DFT results

AlV2Ti2C3 MAX phase(0001) surface by r2SCAN -> surface energy 2.44 J/m²
rhombohedral manganese nickel platinum antimonide (Mn2NiPtSb2) (space group R3m), (01-18) slab by r2SCAN -> surface energy 1.19 J/m²
tetragonal Cr2ThSi2C(101) surface (space group P4/mmm) by r2SCAN -> surface energy 1.83 J/m²
MnSeO3 (space group Pnma), (001) surface by r2SCAN -> surface energy 0.27 J/m²